{"compound": "ZrWAg intermetallic", "space_group": "P4/nmm", "method": "HISS+SOC", "conventional cell volume [Å³]": 109.4, "number of formula units Z": 2}
{"compound": "rubidium titanium bromide RbTiBr3", "space_group": "P6_3/mmc", "method": "LDA", "conventional cell volume [Å³]": 269.0, "number of formula units Z": 2}
{"compound": "Na2Ca2Br3Cl3", "space_group": "P1", "method": "r²SCAN", "conventional cell volume [Å³]": 289.7, "number of formula units Z": 1, "volume per atom [Å³]": 28.97}
{"compound": "BaCu2GeS4", "space_group": "I-42m", "method": "PBEsol", "conventional cell volume [Å³]": 335.1, "number of atoms in the cell": 16}
{"compound": "ScSbTe3", "space_group": "P2/m", "method": "PET-OMAD-S+D3(BJ) (machine-learned potential)", "conventional cell volume [Å³]": 284.0, "number of formula units Z": 2, "volume per atom [Å³]": 28.40}
{"compound": "Ga3P2As", "space_group": "I-4m2", "method": "PBEsol", "conventional cell volume (12 atoms) [Å³]": 250.9, "volume per atom [Å³]": 20.91}
{"compound": "W3TaRh2 intermetallic", "space_group": "Fmm2", "method": "BEEF-vdW", "conventional cell volume [Å³]": 392.6, "number of formula units Z": 4, "volume per atom [Å³]": 16.36}
{"compound": "Sn4STe3", "space_group": "C2/m", "method": "PET-OMat-S (machine-learned potential)", "conventional cell volume [Å³]": 491.3, "number of atoms in the cell": 16}
{"compound": "calcium gallium oxide Ca3GaO", "space_group": "Pm-3m", "method": "vdW-DF3-opt1", "conventional cell volume [Å³]": 105.1, "number of atoms in the cell": 5}
{"compound": "NbTi2", "space_group": "Fd-3m", "method": "mBEEF", "conventional cell volume (24 atoms) [Å³]": 417.3, "volume per atom [Å³]": 17.39}
{"compound": "Ti4SiN2", "space_group": "Cmcm", "method": "r²SCAN", "conventional cell volume (28 atoms) [Å³]": 338.2}
{"compound": "titanium iron boride Ti4FeB6", "space_group": "Cmmm", "method": "r²SCAN", "conventional cell volume [Å³]": 206.8, "number of atoms in the cell": 22}
{"compound": "Pd3Ag6Sn2Bi", "space_group": "P3m1", "method": "PET-OMat-S (machine-learned potential)", "conventional cell volume (Z = 1) [Å³]": 229.6}
{"compound": "lithium vanadium oxide LiVO2", "space_group": "C2/m", "method": "r²SCAN", "conventional cell volume [Å³]": 70.32, "number of formula units Z": 2}
{"compound": "HfZn3", "space_group": "Pm-3m", "method": "LDA", "conventional cell volume [Å³]": 59.22, "number of atoms in the cell": 4, "volume per atom [Å³]": 14.80}
{"compound": "Li2ZnGeTe4", "space_group": "I-42m", "method": "r²SCAN", "conventional cell volume (16 atoms) [Å³]": 472.3}
{"compound": "W2Mo intermetallic", "space_group": "Cmcm", "method": "r²SCAN", "conventional cell volume [Å³]": 189.8, "number of atoms in the cell": 12}
{"compound": "Ba2PtCu intermetallic", "space_group": "Amm2", "method": "PET-OMAD-S (machine-learned potential)", "conventional cell volume (Z = 2) [Å³]": 231.8}
{"compound": "Y3NiZn2Al3 intermetallic", "space_group": "P-62m", "method": "vdW-DF2", "conventional cell volume (Z = 1) [Å³]": 185.9}
{"compound": "Pd2Zn2In", "space_group": "P4/mbm", "method": "r²SCAN", "conventional cell volume (10 atoms) [Å³]": 156.3}
{"compound": "tantalum carbide Ta6C5", "space_group": "C2/m", "method": "r²SCAN", "conventional cell volume (Z = 2) [Å³]": 263.1, "volume per atom [Å³]": 11.96}
{"compound": "VMoPd intermetallic", "space_group": "P4/nmm", "method": "HSE06", "conventional cell volume [Å³]": 86.70, "number of atoms in the cell": 6}
{"compound": "In4PAs2Sb", "space_group": "Pm", "method": "PBE", "conventional cell volume [Å³]": 243.3, "number of formula units Z": 1}
{"compound": "Sc3LuN", "space_group": "Pm-3m", "method": "r²SCAN", "conventional cell volume [Å³]": 98.59, "number of formula units Z": 1}